formula  symmetry  system  theory  result
Cu(111)/VN(001) interface  -  -  r2SCAN+rVV10  work of separation W_sep 1.78 J/m^2; work of adhesion W_ad (at most 2γ_metal) 1.78 J/m^2; contact angle (CA) 92 degrees; interfacial separation 2.22 angstrom
LaFeN2  P3121  at 600 K  r²SCAN  a-axis κ_ph within one 100 nm crystallite 2.3 W/m-K; b-axis lattice thermal conductivity of a single 100 nm grain 2.3 W/m-K; intragranular κ_lat along the c axis (grain size 100 nm) 2.9 W/m-K
La3Pd6Sn5 intermetallic  #59  -  r²SCAN  ρλ along the worst axis 49.4 ×10⁻¹⁶ Ω m²
ScFeIn2 intermetallic  #63  -  r²SCAN  ρλ along the worst axis 19.8 ×10⁻¹⁶ Ω m²; transport spin polarization P_t 30 %